Computed values

Formula, Symmetry, Theory, 450 nm reflectance [%], 550 nm reflectance [%], 633 nm reflectance [%], 650 nm reflectance [%]
tetragonal Ca2MgGa4Al3, "P-4m2, no. 115", r2SCAN, 60, 63, 55, 53
hexagonal YZn2Ga, "P6_3/mmc, no. 194", r2SCAN, 62, 66, 64, 64
rhombohedral La2Ni6B, "R-3m, no. 166", r2SCAN, 52, 53, 54, 53
rhombohedral Ti2Au3Zn3, "R3m, no. 160", r2SCAN, 43, 40, 43, 45